First-principles data

Calculations on holes in ZnSnTeO6 in P321 with r²SCAN with spin–orbit coupling (remark: The holes are so heavy that they may hop rather than move in bands, which the calculation assumes) yield a thermoelectric power at 900 K and a carrier density of 1e+18 cm⁻³ of 868 uV/K, a thermoelectric power at 900 K and a carrier density of 1e+19 cm⁻³ of 670 uV/K, a thermoelectric power at 900 K and a carrier density of 1e+20 cm⁻³ of 471 uV/K and a thermoelectric power at 900 K and a carrier density of 1e+21 cm⁻³ of 273 uV/K.
Calculations on conduction electrons in matlockite-type SmOCl with r²SCAN with spin–orbit coupling yield a thermoelectric power at 900 K and a carrier density of 1e+18 cm⁻³ of -574 uV/K, a thermoelectric power at 900 K and a carrier density of 1e+19 cm⁻³ of -377 uV/K, a thermoelectric power at 900 K and a carrier density of 1e+20 cm⁻³ of -201 uV/K and a thermoelectric power at 900 K and a carrier density of 1e+21 cm⁻³ of -135 uV/K.
With HSE06 with spin–orbit coupling, we obtain for electrons in CaAg4F6 in P1 a thermoelectric power at 900 K and a carrier density of 1e+18 cm⁻³ of -564 uV/K, a thermoelectric power at 900 K and a carrier density of 1e+19 cm⁻³ of -367 uV/K and a thermoelectric power at 900 K and a carrier density of 1e+20 cm⁻³ of -180 uV/K.
Calculations on p-type conduction in AgNO2 in Imm2 with HSE06 with spin–orbit coupling yield a thermoelectric power at 900 K and a carrier density of 1e+18 cm⁻³ of 802 uV/K, a thermoelectric power at 900 K and a carrier density of 1e+19 cm⁻³ of 604 uV/K, a thermoelectric power at 900 K and a carrier density of 1e+20 cm⁻³ of 406 uV/K and a thermoelectric power at 900 K and a carrier density of 1e+21 cm⁻³ of 218 uV/K.
With r²SCAN with spin–orbit coupling, we obtain for conduction electrons in PtSnSe4 in C2/m (remark: The undoped crystal's own electrons and holes change the coefficient by 10 μV/K or more up to 10¹⁸ per cm³ at 600 K and up to 10¹⁹ at 900 K, and the second set's often at heavier doping and lower temperature too. Those values hang on the gap, and on giving electrons and holes the same relaxation time. r2SCAN usually makes a gap too narrow. HSE06 gives these bands a gap of 0.99 eV) a thermoelectric power at 900 K and a carrier density of 1e+18 cm⁻³ of -92 uV/K, a thermoelectric power at 900 K and a carrier density of 1e+19 cm⁻³ of -499 uV/K, a thermoelectric power at 900 K and a carrier density of 1e+20 cm⁻³ of -364 uV/K and a thermoelectric power at 900 K and a carrier density of 1e+21 cm⁻³ of -176 uV/K.
Calculations on p-type conduction in ZnH2Se2O8 in P2_1/c with r²SCAN with spin–orbit coupling (remark: The holes are so heavy that they may hop rather than move in bands, which the calculation assumes) yield a thermoelectric power at 900 K and a carrier density of 1e+18 cm⁻³ of 857 uV/K, a thermoelectric power at 900 K and a carrier density of 1e+19 cm⁻³ of 659 uV/K, a thermoelectric power at 900 K and a carrier density of 1e+20 cm⁻³ of 461 uV/K and a thermoelectric power at 900 K and a carrier density of 1e+21 cm⁻³ of 262 uV/K.
With r²SCAN with spin–orbit coupling, we obtain for electrons in Y4Zr3O12 in P-1 a thermoelectric power at 900 K and a carrier density of 1e+18 cm⁻³ of -732 uV/K, a thermoelectric power at 900 K and a carrier density of 1e+19 cm⁻³ of -534 uV/K, a thermoelectric power at 900 K and a carrier density of 1e+20 cm⁻³ of -337 uV/K and a thermoelectric power at 900 K and a carrier density of 1e+21 cm⁻³ of -146 uV/K.
With HSE06 with spin–orbit coupling, we obtain for conduction electrons in MgPdF6 in R-3 (remark: The electrons are so heavy that they may hop rather than move in bands, which the calculation assumes) a thermoelectric power at 900 K and a carrier density of 1e+18 cm⁻³ of -868 uV/K, a thermoelectric power at 900 K and a carrier density of 1e+19 cm⁻³ of -669 uV/K, a thermoelectric power at 900 K and a carrier density of 1e+20 cm⁻³ of -471 uV/K and a thermoelectric power at 900 K and a carrier density of 1e+21 cm⁻³ of -272 uV/K.
With HSE06 with spin–orbit coupling, we obtain for p-type conduction in Sb2Te2Se in R3m a thermoelectric power at 900 K and a carrier density of 1e+19 cm⁻³ of 225 uV/K, a thermoelectric power at 900 K and a carrier density of 1e+20 cm⁻³ of 248 uV/K and a thermoelectric power at 900 K and a carrier density of 1e+21 cm⁻³ of 101 uV/K.
With r²SCAN with spin–orbit coupling, we obtain for p-type conduction in type-II clathrate Ge in Fd-3m (remark: The undoped crystal's own electrons and holes change the coefficient by 10 μV/K or more up to 10¹⁸ per cm³ at 900 K, and the second set's often at heavier doping and lower temperature too. Those values hang on the gap, and on giving electrons and holes the same relaxation time. r2SCAN usually makes a gap too narrow. In the DFT code and without spin-orbit coupling, HSE06 gives these bands a gap of 1.43 eV) a thermoelectric power at 900 K and a carrier density of 1e+18 cm⁻³ of 424 uV/K, a thermoelectric power at 900 K and a carrier density of 1e+19 cm⁻³ of 540 uV/K, a thermoelectric power at 900 K and a carrier density of 1e+20 cm⁻³ of 348 uV/K and a thermoelectric power at 900 K and a carrier density of 1e+21 cm⁻³ of 167 uV/K.
Calculations on holes in SrCaSn in Pnma with r²SCAN with spin–orbit coupling (remark: The undoped crystal's own electrons and holes change the coefficient by 10 μV/K or more up to 10¹⁸ per cm³ at 600 K and up to 10¹⁹ at 900 K, and the second set's often at heavier doping and lower temperature too. Those values, of which some even have their sign reversed, hang on the gap, and on giving electrons and holes the same relaxation time. r2SCAN usually makes a gap too narrow. HSE06 gives these bands a gap of 0.64 eV) yield a thermoelectric power at 900 K and a carrier density of 1e+18 cm⁻³ of -175 uV/K, a thermoelectric power at 900 K and a carrier density of 1e+19 cm⁻³ of 249 uV/K, a thermoelectric power at 900 K and a carrier density of 1e+20 cm⁻³ of 264 uV/K and a thermoelectric power at 900 K and a carrier density of 1e+21 cm⁻³ of 118 uV/K.
With HSE06 with spin–orbit coupling, we obtain for conduction electrons in orthorhombic BiF3 a thermoelectric power at 900 K and a carrier density of 1e+18 cm⁻³ of -803 uV/K, a thermoelectric power at 900 K and a carrier density of 1e+19 cm⁻³ of -605 uV/K, a thermoelectric power at 900 K and a carrier density of 1e+20 cm⁻³ of -406 uV/K and a thermoelectric power at 900 K and a carrier density of 1e+21 cm⁻³ of -210 uV/K.
With HSE06 with spin–orbit coupling, we obtain for p-type conduction in Bi6GeTe10 in R-3m a thermoelectric power at 900 K and a carrier density of 1e+19 cm⁻³ of 22 uV/K and a thermoelectric power at 900 K and a carrier density of 1e+20 cm⁻³ of 157 uV/K.
Calculations on conduction electrons in Tl2Te3 in C2/c with HSE06 with spin–orbit coupling yield a thermoelectric power at 900 K and a carrier density of 1e+18 cm⁻³ of -358 uV/K, a thermoelectric power at 900 K and a carrier density of 1e+19 cm⁻³ of -391 uV/K, a thermoelectric power at 900 K and a carrier density of 1e+20 cm⁻³ of -224 uV/K and a thermoelectric power at 900 K and a carrier density of 1e+21 cm⁻³ of -76 uV/K.
Calculations on holes in DyNiSb in F-43m with r²SCAN with spin–orbit coupling (remark: The undoped crystal's own electrons and holes change the coefficient by 10 μV/K or more up to 10¹⁹ per cm³ at 600 K and up to 10²⁰ at 900 K, and the second set's often at heavier doping and lower temperature too. Those values hang on the gap, and on giving electrons and holes the same relaxation time. In the DFT code and without spin-orbit coupling, HSE06 gives these bands a gap of 0.45 eV) yield a thermoelectric power at 900 K and a carrier density of 1e+18 cm⁻³ of 34 uV/K, a thermoelectric power at 900 K and a carrier density of 1e+19 cm⁻³ of 114 uV/K, a thermoelectric power at 900 K and a carrier density of 1e+20 cm⁻³ of 232 uV/K and a thermoelectric power at 900 K and a carrier density of 1e+21 cm⁻³ of 98 uV/K.
With r²SCAN with spin–orbit coupling, we obtain for p-type conduction in KPb2Br5 in I4/mcm a thermoelectric power at 900 K and a carrier density of 1e+18 cm⁻³ of 792 uV/K, a thermoelectric power at 900 K and a carrier density of 1e+19 cm⁻³ of 593 uV/K, a thermoelectric power at 900 K and a carrier density of 1e+20 cm⁻³ of 394 uV/K and a thermoelectric power at 900 K and a carrier density of 1e+21 cm⁻³ of 192 uV/K.
Calculations on conduction electrons in MgNiF6 in R-3 with r²SCAN+U with spin–orbit coupling (remark: The electrons are so heavy that they may hop rather than move in bands, which the calculation assumes) yield a thermoelectric power at 900 K and a carrier density of 1e+18 cm⁻³ of -895 uV/K, a thermoelectric power at 900 K and a carrier density of 1e+19 cm⁻³ of -696 uV/K, a thermoelectric power at 900 K and a carrier density of 1e+20 cm⁻³ of -498 uV/K and a thermoelectric power at 900 K and a carrier density of 1e+21 cm⁻³ of -298 uV/K.
Calculations on conduction electrons in RhAsSe in P2_13 with r²SCAN with spin–orbit coupling (remark: The undoped crystal's own electrons and holes change the coefficient by 10 μV/K or more up to 10¹⁹ per cm³ at 900 K, and the second set's often at heavier doping and lower temperature too. Those values hang on the gap, and on giving electrons and holes the same relaxation time. r2SCAN usually makes a gap too narrow. HSE06 gives these bands a gap of 1.47 eV) yield a thermoelectric power at 900 K and a carrier density of 1e+18 cm⁻³ of -252 uV/K, a thermoelectric power at 900 K and a carrier density of 1e+19 cm⁻³ of -601 uV/K, a thermoelectric power at 900 K and a carrier density of 1e+20 cm⁻³ of -418 uV/K and a thermoelectric power at 900 K and a carrier density of 1e+21 cm⁻³ of -229 uV/K.
Calculations on p-type conduction in ThSiO4 in P2_1/c with HSE06 with spin–orbit coupling yield a thermoelectric power at 900 K and a carrier density of 1e+18 cm⁻³ of 784 uV/K, a thermoelectric power at 900 K and a carrier density of 1e+19 cm⁻³ of 586 uV/K, a thermoelectric power at 900 K and a carrier density of 1e+20 cm⁻³ of 389 uV/K and a thermoelectric power at 900 K and a carrier density of 1e+21 cm⁻³ of 199 uV/K.
Calculations on conduction electrons in hR6-CaSi2 with r²SCAN with spin–orbit coupling (remark: The undoped crystal's own electrons and holes change the coefficient by 10 μV/K or more up to 10²¹ per cm³ at 300 K, up to 10²¹ at 600 K and up to 10²¹ at 900 K, and the second set's often at heavier doping and lower temperature too. Those values hang on the overlap, and on giving electrons and holes the same relaxation time. r2SCAN can close a real gap. HSE06 gives these bands no gap) yield a thermoelectric power at 900 K and a carrier density of 1e+18 cm⁻³ of -28 uV/K, a thermoelectric power at 900 K and a carrier density of 1e+19 cm⁻³ of -28 uV/K, a thermoelectric power at 900 K and a carrier density of 1e+20 cm⁻³ of -27 uV/K and a thermoelectric power at 900 K and a carrier density of 1e+21 cm⁻³ of -24 uV/K.
Calculations on holes in Ca3V2O8 in R-3m with HSE06 with spin–orbit coupling yield a thermoelectric power at 900 K and a carrier density of 1e+18 cm⁻³ of 815 uV/K, a thermoelectric power at 900 K and a carrier density of 1e+19 cm⁻³ of 616 uV/K, a thermoelectric power at 900 K and a carrier density of 1e+20 cm⁻³ of 419 uV/K and a thermoelectric power at 900 K and a carrier density of 1e+21 cm⁻³ of 229 uV/K.
Calculations on conduction electrons in Mg3Cu2Zn2P4 in P-3m1 with HSE06 with spin–orbit coupling yield a thermoelectric power at 900 K and a carrier density of 1e+18 cm⁻³ of -10 uV/K, a thermoelectric power at 900 K and a carrier density of 1e+19 cm⁻³ of -33 uV/K, a thermoelectric power at 900 K and a carrier density of 1e+20 cm⁻³ of -156 uV/K and a thermoelectric power at 900 K and a carrier density of 1e+21 cm⁻³ of -73 uV/K.
With r²SCAN with spin–orbit coupling, we obtain for p-type conduction in KCdCl3 in Pnma a thermoelectric power at 900 K and a carrier density of 1e+18 cm⁻³ of 835 uV/K, a thermoelectric power at 900 K and a carrier density of 1e+19 cm⁻³ of 636 uV/K, a thermoelectric power at 900 K and a carrier density of 1e+20 cm⁻³ of 438 uV/K and a thermoelectric power at 900 K and a carrier density of 1e+21 cm⁻³ of 240 uV/K.
With r²SCAN with spin–orbit coupling, we obtain for conduction electrons in Ba2BiInSe5 in Cmc2_1 a thermoelectric power at 900 K and a carrier density of 1e+18 cm⁻³ of -622 uV/K, a thermoelectric power at 900 K and a carrier density of 1e+19 cm⁻³ of -425 uV/K, a thermoelectric power at 900 K and a carrier density of 1e+20 cm⁻³ of -234 uV/K and a thermoelectric power at 900 K and a carrier density of 1e+21 cm⁻³ of -68 uV/K.
With HSE06 with spin–orbit coupling, we obtain for holes in Cs2PdC2 in P-3m1 a thermoelectric power at 900 K and a carrier density of 1e+18 cm⁻³ of 788 uV/K, a thermoelectric power at 900 K and a carrier density of 1e+19 cm⁻³ of 590 uV/K, a thermoelectric power at 900 K and a carrier density of 1e+20 cm⁻³ of 391 uV/K and a thermoelectric power at 900 K and a carrier density of 1e+21 cm⁻³ of 194 uV/K.
Calculations on conduction electrons in SrS2 in I4/mcm with HSE06 with spin–orbit coupling yield a thermoelectric power at 900 K and a carrier density of 1e+18 cm⁻³ of -746 uV/K, a thermoelectric power at 900 K and a carrier density of 1e+19 cm⁻³ of -548 uV/K, a thermoelectric power at 900 K and a carrier density of 1e+20 cm⁻³ of -352 uV/K and a thermoelectric power at 900 K and a carrier density of 1e+21 cm⁻³ of -174 uV/K.
Calculations on conduction electrons in BaBiBS4 in C2/m with r²SCAN with spin–orbit coupling yield a thermoelectric power at 900 K and a carrier density of 1e+18 cm⁻³ of -740 uV/K, a thermoelectric power at 900 K and a carrier density of 1e+19 cm⁻³ of -542 uV/K, a thermoelectric power at 900 K and a carrier density of 1e+20 cm⁻³ of -343 uV/K and a thermoelectric power at 900 K and a carrier density of 1e+21 cm⁻³ of -144 uV/K.
With r²SCAN with spin–orbit coupling, we obtain for conduction electrons in ZnTi(SO4)3 in R3c (remark: The electrons are so heavy that they may hop rather than move in bands, which the calculation assumes) a thermoelectric power at 900 K and a carrier density of 1e+18 cm⁻³ of -809 uV/K, a thermoelectric power at 900 K and a carrier density of 1e+19 cm⁻³ of -611 uV/K, a thermoelectric power at 900 K and a carrier density of 1e+20 cm⁻³ of -412 uV/K and a thermoelectric power at 900 K and a carrier density of 1e+21 cm⁻³ of -212 uV/K.
Calculations on conduction electrons in BaIn2Te4 in Cccm with r²SCAN with spin–orbit coupling yield a thermoelectric power at 900 K and a carrier density of 1e+18 cm⁻³ of -505 uV/K, a thermoelectric power at 900 K and a carrier density of 1e+19 cm⁻³ of -317 uV/K, a thermoelectric power at 900 K and a carrier density of 1e+20 cm⁻³ of -165 uV/K and a thermoelectric power at 900 K and a carrier density of 1e+21 cm⁻³ of -77 uV/K.
Calculations on holes in PtGa in P213 with HSE06 with spin–orbit coupling yield a thermoelectric power at 900 K and a carrier density of 1e+18 cm⁻³ of 38 uV/K, a thermoelectric power at 900 K and a carrier density of 1e+19 cm⁻³ of 38 uV/K, a thermoelectric power at 900 K and a carrier density of 1e+20 cm⁻³ of 38 uV/K and a thermoelectric power at 900 K and a carrier density of 1e+21 cm⁻³ of 40 uV/K.
Calculations on p-type conduction in SbSeI in Pnma with HSE06 with spin–orbit coupling yield a thermoelectric power at 900 K and a carrier density of 1e+18 cm⁻³ of 786 uV/K, a thermoelectric power at 900 K and a carrier density of 1e+19 cm⁻³ of 588 uV/K, a thermoelectric power at 900 K and a carrier density of 1e+20 cm⁻³ of 390 uV/K and a thermoelectric power at 900 K and a carrier density of 1e+21 cm⁻³ of 194 uV/K.
Calculations on electrons in Zn2AlO2N in Cmc21 with r²SCAN with spin–orbit coupling yield a thermoelectric power at 900 K and a carrier density of 1e+18 cm⁻³ of -474 uV/K, a thermoelectric power at 900 K and a carrier density of 1e+19 cm⁻³ of -280 uV/K and a thermoelectric power at 900 K and a carrier density of 1e+20 cm⁻³ of -113 uV/K.